Formula  Symmetry  Method  Remark  Result
TiAg₂O₃  C2/c  DFT (r2SCAN)  -  M_tot per f.u. 0.00 μB
Co2MoAl  Fm-3m  DFT-PBE  -  M_tot per f.u. 2.87 μB
Ti₂NbHfO₈  P4̄m2  DFT-PBEsol  another spin order may be lower  total moment μ_tot 0.86 μB per formula unit
MnTh₃  Cmcm  DFT (r2SCAN)  -  magnetic moment per formula unit 0.00 μB
chalcopyrite ZnGeP2  I-42d  DFT (r2SCAN)  -  magnetic moment 0.00 μB/formula unit
VLaSr₃O₆  C2/c  DFT (r2SCAN)  another spin order may be lower  total spin moment per formula unit 2.00 μB
Ba2PbI3F3  P4/nmm  r2SCAN+rVV10  -  total spin moment 0.00 μB per formula unit
ZnAu₆Mo  P4/mmm  DFT (r2SCAN)  another spin order may be lower  net magnetic moment 3.61 μB per formula unit
Ca2NiSi3  P6/mmm  DFT (r2SCAN)  -  M_tot per f.u. 0.00 μB
Ag12Cd5AlSn5MoTe12Se12  C2  r2SCAN+rVV10  the magnetic order is undecided  magnetic moment 1.00 μB/formula unit
VInB2O6  R-3  DFT-PBE  another spin order may be lower  magnetic moment per formula unit 2.0 μB
ZnSrB₂O₅  C2  DFT-PBE  -  magnetic moment 0.00 μB per formula unit
NiSmSi₂  Cmcm  DFT (r2SCAN)  4f moments left out  magnetic moment 0.00 μB/formula unit
NpCeRb₂O₆  Fm3̄m  DFT (r2SCAN)  -  magnetic moment per formula unit 0.00 μB
MnRb₃H₆  Fm3̄m  DFT-PBEsol  -  total spin moment 2.0 μB per formula unit
Mn₆Na₅Sb₄As₂  Cmm2  DFT (r2SCAN)  -  total magnetic moment 0.00 μB per formula unit
CrZrN₂  P3̄m1  DFT (r2SCAN)  not the ground state  total magnetic moment 2.48 μB/formula unit
MnCu2Al Heusler alloy  Fm-3m  DFT (LDA)  -  net magnetic moment 3.22 μB/formula unit
ZrAuRbTe₃  P2₁/m  r2SCAN+rVV10  -  total moment μ_tot 0.00 μB per formula unit
Pd₂Co  I4/mmm  DFT (r2SCAN)  -  total magnetic moment 2.71 μB per formula unit
PbFe₂Ba₃S₉  P3̄m1  hybrid DFT (HSE06)  another spin order may be lower  total moment μ_tot 6.02 μB per formula unit
K₂SO₃  P3̄m1  DFT (r2SCAN)  -  total magnetic moment 0.00 μB per formula unit
L10-ordered GaMn  -  r2SCAN+rVV10  other calculations of this phase find no net moment  total spin moment 2.86 μB per formula unit
Sr2MnPd3Sn4  P-4m2  DFT (r2SCAN)  -  magnetic moment 0.00 μB per formula unit
Ga₃Fe₂Mn₄  C2/m  DFT (r2SCAN)  the magnetic order is undecided  net magnetic moment 5.82 μB/formula unit
HfTiCrN₃  Imm2  DFT (r2SCAN)  another spin order may be lower  magnetic moment 2.21 μB/formula unit
CuSO₄  P4̄2c  r2SCAN+U  -  total moment μ_tot 0.00 μB per formula unit
Al₇FeBi₄O₁₈  P2  PBE+U  other calculations of this phase find no net moment  magnetic moment per formula unit 5.01 μB
Rb₂S₂  P6̄2m  r2SCAN+rVV10  -  net magnetic moment 0.00 μB/formula unit
Pd₃Mn₂V  Amm2  DFT (r2SCAN)  the magnetic order is undecided  total magnetic moment 0.00 μB per formula unit
Co₃Tl₂F₈  C2/m  r2SCAN+U+rVV10  -  magnetic moment per formula unit 9.00 μB
BeYbSi  P6₃/mmc  DFT (r2SCAN)  -  net magnetic moment 0.02 μB/formula unit